DFT (PBEsol) run on In5NP3As (Cm), (010) surface, 8.1 Å film finished: surface electron affinity χ = 4.25 eV
DFT (PBEsol) run on Zr4CN (I-4m2, no. 119) finished: elastic stiffness coefficient c33 = 249.1 GPa, elastic stiffness coefficient c44 = 97.12 GPa, orientationally averaged unscreened plasma frequency = 3.812 eV, ab-plane unscreened plasma frequency = 3.651 eV, unscreened plasma frequency along c = 4.113 eV, ρ0λ averaged over transport directions = 14.61 10⁻¹⁶ Ω m²
r2SCAN+rVV10 run on RhSbTe4 (P2/m, no. 10) finished: calculated monolayer band gap = 0.06 eV, calculated minimum direct band gap of the monolayer = 0.24 eV, calculated monolayer bandgap with SOC = 0.00 eV
DFT (r2SCAN) run on wurtzite ZnO (P63mc), Ag on Zn's site next to Na on Zn's site finished: acceptor level (0/1-) above Ev = 0.19 eV, double acceptor level (1-/2-) above Ev = 1.11 eV
DFT (r2SCAN) run on non-crystalline Ta0.51Al0.26Ge0.23O2.125 (remark: a learned potential made the glass) finished: static dielectric constant = 11.919
DFT (r2SCAN) run on CrNi12Ga3 (P4/mmm, no. 123) finished: EFG tensor eigenvalue Vzz for Cr = 1.05 ×10²¹ V/m², (Vxx − Vyy)/Vzz at the Cr site = 0.00, magnitude of CQ(Cr) = 3.82 MHz, highest zero-field quadrupole resonance frequency of the Cr nuclei = 1.91 MHz
r2SCAN+U shifted to the HSE06 gap run on low-temperature clinopyroxene LiVSi2O6 finished: refractive index n (λ → ∞) = 1.73, electronic contribution to the dielectric constant = 2.99, n(589 nm) = 1.75, long-wavelength birefringence = 0.060, Δn at 589 nm = 0.068, νd = 49
DFT (r2SCAN) run on ordered CdTe0.75Se0.25 (Pmm2, no. 25) finished: modulus of elasticity in shear = 14 GPa, modulus of elasticity = 39 GPa